DFT results

At the r2SCAN meta-GGA level, tetragonal Y₂MgIn₉ in P4/mmm shows a resistivity–mean free path product along the worst axis of 13.1 ×10⁻¹⁶ Ω m².

At the r2SCAN+rVV10 level, amorphous indium tin zinc silicon oxide (In₀.₆₄Sn₀.₁₈Zn₀.₁₃Si₀.₀₅O₁.₅₅) (remark: a learned potential made the glass) shows a site-averaged In Born charge of 3.28 e, a site-averaged O Born charge of -2.10 e, a site-averaged Si Born charge of 3.31 e, a site-averaged Sn Born charge of 3.99 e and a site-averaged Zn Born charge of 2.16 e.